Computed values

formula & space group & system & functional & remark & zero-phonon line for hole capture in charge state 0 [eV] & relaxation energy E_rel (hole capture, initial charge 0) [eV] & mean phonon energy ħω for hole capture at q = 0 [meV] & classical activation barrier to radiationless hole capture at a centre of charge 0 [eV] & luminescence peak if a centre of charge 0 captures a hole radiatively [eV] & emission linewidth at room temperature for hole capture by the 0 charge state [eV] \\
\hline
BaPdTeO6 & P312 & Te_Pd defect & r2SCAN with HSE06 band edges & further charges may be stable & 2.16 & 1.07 & 50 & 0.28 & 1.09 & 0.63 \\